{"formula": "La4Sb3Cl", "sg": "I4/mmm", "xc": "r2SCAN+rVV10", "degree of elongation of the equilibrium particle shape": 1.08, "Wulff shape flatness": 1, "Wulff-averaged surface energy [J m⁻²]": 0.65, "E_f of a 5 nm nanoparticle [eV/atom]": -1.443, "area fraction of {001} facets in the Wulff shape [%]": 30}
{"formula": "YNi2Si2", "sg": "I4/mmm", "xc": "r²SCAN", "degree of elongation of the equilibrium particle shape": 1, "Wulff shape flatness": 1.25, "Wulff-averaged surface energy [J m⁻²]": 1.71, "E_f of a 5 nm nanoparticle [eV/atom]": -0.671, "sphericity Ψ of the equilibrium particle shape": 0.93}